Simulation summary

Crystal & Symmetry & Method & Mean distance from the B site to its 4 nearest neighbours [Å] \\
\hline
Ga₃B₂As₄Sb & Cm & r2SCAN & 2.216 \\